Simulation summary

Rh₂As (Fm3̄m, No. 225); r2SCAN; unit cell volume 184.3 Å³; number of formula units Z 4
Zn₂HgCdTeSe₃ (Cm, No. 8); PBE0; unit cell volume 438.7 Å³; number of atoms in the cell 16; volume per atom 27.42 Å³
TiMgO₃ perovskite (Pnma, No. 62); rigid-ion Morse (force field); volume of the unit cell (Z = 4) 201.6 Å³
SrGa2ZrO6 (R32); MACE-MPA-0 (machine-learned potential); unit cell volume (hexagonal axes, 30 atoms) 344.9 Å³; volume per atom 11.50 Å³